Task: estimate the r2SCAN+DMFT at 600 K with a fixed double counting result for Rh3B (Pnma).
Answer: spectral weight on magnetic ions normalised to the total at the poorer edge of the DMFT energy gap, assigned 0 if there is no gap or a broad band sets it 0.00 %

Q: What does r2SCAN+DMFT at 600 K give for IrNi11 (P-3m1, no. 164) (double counting: following, bands: r2scan, kelvin: 600)?
A: The spectral weight on magnetic ions normalised to the total at the poorer edge of the DMFT energy gap, assigned 0 if there is no gap or a broad band sets it is 0.00 %.

Task: estimate the r2SCAN+DMFT at 600 K with a fixed double counting result for Al2Mn3C (P4132, no. 213) (double counting: fixed, bands: r2scan, kelvin: 600).
Answer: spectral weight on magnetic ions normalised to the total at the poorer edge of the DMFT energy gap, assigned 0 if there is no gap or a broad band sets it 0.00 %

Task: estimate the r2SCAN+DMFT at 600 K with a fixed double counting result for B2 FeV.
Answer: spectral weight on magnetic ions normalised to the total at the poorer edge of the DMFT energy gap, assigned 0 if there is no gap or a broad band sets it 0.00 % and average long-lived magnetic moment of the Fe atoms from DMFT 0.82 μ_B

Q: What does r2SCAN+DMFT at 600 K give for olivine-type Mn2SiS4 (Pnma, no. 62)?
A: The spectral weight on magnetic ions normalised to the total at the poorer edge of the DMFT energy gap, assigned 0 if there is no gap or a broad band sets it is 39 %.

Q: What does PBEsol+DMFT at 600 K with a fixed double counting give for Pd14CoTh4Y (C2/m, no. 12) (double counting: fixed, bands: pbesol, kelvin: 600)?
A: The spectral weight on magnetic ions normalised to the total at the poorer edge of the DMFT energy gap, assigned 0 if there is no gap or a broad band sets it is 0.00 %.

Task: estimate the PBEsol+DMFT at 600 K result for V2Hf4Sc2Sr7As2O17 (I4/mmm, no. 139) (double counting: following, bands: pbesol, kelvin: 600).
Answer: spectral weight on magnetic ions normalised to the total at the poorer edge of the DMFT energy gap, assigned 0 if there is no gap or a broad band sets it 0.00 %

Task: estimate the r2SCAN+DMFT at 600 K with a fixed double counting result for Fe5Co4Al (P4/mmm) (double counting: fixed, kelvin: 600).
Answer: spectral weight on magnetic ions normalised to the total at the poorer edge of the DMFT energy gap, assigned 0 if there is no gap or a broad band sets it 0.00 %

Task: estimate the PBEsol+DMFT at 600 K with a fixed double counting result for Mn3Al5 (I4/mmm).
Answer: spectral weight on magnetic ions normalised to the total at the poorer edge of the DMFT energy gap, assigned 0 if there is no gap or a broad band sets it 0.00 %